Simulation summary

Formula	Space group	System	Method	Result
niobium dicarbide	No. 191	in the unit cell of NbB2	hybrid DFT (HSE06)	DOS within ~0.2 eV of EF 0.429 states/eV per atom; avg. Fermi velocity vF 8.895 10⁵ m/s
Ag2MnGeS4	No. 82	temp. 300 K	DFT (r2SCAN)	phononic part of the thermal conductivity for heat flow along the crystallographic a axis 0.71 W/m-K; lattice thermal conductivity κl in the b direction 0.71 W/m-K; lattice thermal conductivity κl in the c direction 0.60 W/m-K
(110)-oriented Al2GeTe surface	No. 122	-	r2SCAN+rVV10	surface energy σ 0.79 J/m2
RbK3Na2As2	No. 156	-	MACE-MPA-0 (machine-learned potential)	lowest zone-center optical phonon frequency (negative if imaginary) 49.95 cm^-1